Calculated properties

r2SCAN+rVV10 run on YTaS4 [C2/c] finished: energy above hull (E_hull) = 92 meV per atom, energy of cohesion = 5.71 eV atom⁻¹, volumetric mass density = 4.61 g/cm^3, formation energy with SOC = -1.540 eV atom⁻¹
r2SCAN meta-GGA run on Sc₂Fe₂Br [P6₃/mmc, No. 194] finished: volumetric mass density = 4.94 g/cm^3, energy of cohesion = 4.23 eV atom⁻¹, DOS(E_F) = 0.296 per eV per atom
r2SCAN meta-GGA run on SrSiS3 [C2/m] finished: main component V_zz of the EFG tensor at Sr = 4.04 ×10²¹ V/m², η_Q(Sr) = 0.07, unsigned quadrupole coupling constant (QCC) of Sr = 29.8 MHz, max. NQR freq. (Sr) = 4.97 MHz, main component V_zz of the EFG tensor at Si = -2.84 ×10²¹ V/m², η_Q(Si) = 0.95
r2SCAN meta-GGA run on Ba3Sr4(BO3)3F5 [P63mc] finished: hole eff. mass (c direction) = 16 mₑ
r2SCAN+rVV10 with HSE06 band edges run on Hf(0001)/Na₃As(0001) Schottky contact (remark: this method failed a lab check: a barrier's change between two metals on one substrate) finished: Schottky barrier to the conduction band = -0.27 eV, Schottky barrier to the valence band = 0.99 eV
r2SCAN meta-GGA run on Hf₂ZrZn₉ [R3̄m, No. 166] finished: DOS(E_F) = 0.48 per eV per atom
r2SCAN+rVV10 run on NaSmSe₂ [R3̄m, No. 166] finished: ab-plane effective electron mass = 0.44 mₑ, electron effective mass along c = 0.62 mₑ
GGA-PBEsol run on SrPbHgO₂Cl₂ [Cm, No. 8], on the lattice of BaPbHgO2Cl2 finished: Debye temperature from elastic constants = 142.1 K
r2SCAN meta-GGA run on (0001)-oriented CaRh₃B₂ surface [P6/mmm, No. 191], outermost layer CaB₂, subsurface 3 Rh finished: work function = 1.8 eV
GGA-PBEsol run on Y3Fe2Cd [P4/mmm] finished: speed of sound (shear waves, polycrystal) = 1.989 km/s, Debye temperature from elastic constants = 241.5 K
HSE06 hybrid DFT run on CsZnAlF₆ [Pnma, No. 62] finished: computed band gap = 7.6 eV
RPBE run on Ca₁₁La₃Sm₂O₁₄ [P4mm, No. 99], compare: mixture (remark: 4f moments left out) finished: largest atomic magnetic moment calculated with the RPBE functional = 0.09 μB
r2SCAN+SOC run on Y₅Zr₄Co₄ [I4/m, No. 87] finished: spin magnetisation = 0.13 T
r2SCAN meta-GGA run on Y2MgHfO6 [P21/c] finished: shear modulus G = 83.2 GPa, elastic modulus = 213 GPa, Poisson's coefficient ν = 0.28, volumetric mass density = 6.54 g/cm^3, bulk modulus = 157 GPa, universal anisotropy index A^U = 0.39
r2SCAN meta-GGA run on Zr₂TaNbGe₂ [Immm, No. 71] finished: computed E_g (with SOC) = 0.00 eV
r2SCAN+rVV10 run on K₃PmY₂Se₆ [C2/m, No. 12] finished: electron effective mass along [010] = 0.48 mₑ, electron effective mass along a = 0.48 mₑ, effective mass of electrons along the ab-plane normal = 0.73 mₑ
r2SCAN, with independent particles run on Ta₅Mn₃ [P4̄m2, No. 115] finished: k_film(365 nm) = 2.95, n (film, λ = 365 nm) = 2.43
r2SCAN+rVV10 run on Ba2CeAg2S5 [C2/m] finished: energy separation between the two highest valence bands = 0.19 eV
r2SCAN meta-GGA run on Ag2SiS3 [Cmc21] finished: effective mass of holes in the a direction = 0.47 mₑ, hole eff. mass (c direction) = 1.9 mₑ, b-axis hole effective mass = 3.2 mₑ
r2SCAN meta-GGA run on Zr₃C₂ [P3̄m1, No. 164] finished: normalized volume derivative of the magnetic moment, (V/M)(dM/dV) = 2.77, bulk modulus = 144 GPa
rSCAN run on Ca₂AuO₂Cl [R3̄m, No. 166], -1% biaxial strain in the (0001) plane (remark: doubtful) finished: directional harmonic mean hole mass ⟨1/m_h*⟩⁻¹ = 7.745 mₑ
r2SCAN meta-GGA run on Mg₃Ni₂₀B₆ [Fm3̄m, No. 225] finished: average QTAIM atomic volume of Mg = 4.9 Å^3, average QTAIM atomic volume of Ni = 11.4 Å^3, average QTAIM atomic volume of B = 7.3 Å^3
r2SCAN+rVV10 shifted to the HSE06 gap run on C₁₂H₁₃NO₃ [P2₁, No. 4] finished: photon energy at which the direct absorption coefficient reaches 1 μm⁻¹ = 4.29 eV, computed blueshift of the absorption onset from the bandgap = 0.02 eV, α_direct at λ = 589 nm = 0.00 per μm, theoretical maximum power conversion efficiency of a 0.5 μm thick solar cell from direct absorption = 0.0 %
r2SCAN meta-GGA run on TiPdAl₅ [P4/mmm, No. 123] finished: n(Ti 3d) per atom summed over filled states = 3.1, centre of gravity of the occupied Ti 3d states with respect to the Fermi energy = -2.08 eV, n(Pd 4d) per atom summed over filled states = 9.3, centre of gravity of the occupied Pd 4d states with respect to the Fermi energy = -5.17 eV, n(Al 3p) per atom summed over filled states = 2.2, centre of gravity of the occupied Al 3p states with respect to the Fermi energy = -4.15 eV